{"compound": "Cr4Mn3LaO12", "space_group": "No. 15", "method": "r2SCAN+U", "unit cell volume [Å³]": 892.8, "number of formula units Z": 4, "volume per atom [Å³]": 11.16}
{"compound": "LiNaO2", "space_group": "No. 187", "method": "PBEsol", "unit cell volume [Å³]": 43.69, "number of formula units Z": 1, "volume per atom [Å³]": 10.92}
{"compound": "MnHfGe", "space_group": "No. 189", "method": "PBEsol", "unit cell volume [Å³]": 139.2, "number of formula units Z": 3}
{"compound": "GaNbZr", "space_group": "No. 194", "method": "r2SCAN", "unit cell volume (Z = 2) [Å³]": 109.9}
{"compound": "Ti2PtPdCu2Al2", "space_group": "P-4m2", "method": "PBEsol", "unit cell volume (Z = 1) [Å³]": 112.6}
{"compound": "wurtzite CdTe", "method": "PBE", "unit cell volume [Å³]": 143.6, "number of formula units Z": 2}
{"compound": "B1 InSb", "method": "r2SCAN", "unit cell volume [Å³]": 225.8, "number of formula units Z": 4}
{"compound": "RhCuAl2", "space_group": "P4/mmm", "method": "PET-OMat-S (machine-learned potential)", "unit cell volume [Å³]": 53.79, "number of formula units Z": 1}
{"compound": "K4Na2AsBi", "space_group": "No. 187", "method": "r2SCAN0", "unit cell volume [Å³]": 284.4, "number of atoms in the cell": 8}
{"compound": "PtPdNiSi6", "space_group": "Imm2", "method": "optB88-vdW", "unit cell volume (18 atoms) [Å³]": 286.0}
{"compound": "IrCo2Ni", "space_group": "Pmmm", "method": "CHGNet 0.3.0 (machine-learned potential)", "remark": "not the ground state", "unit cell volume (4 atoms) [Å³]": 46.92}
{"compound": "3R-GaAgO2", "method": "PBEsol", "unit cell volume (hexagonal axes, Z = 3) [Å³]": 143.3}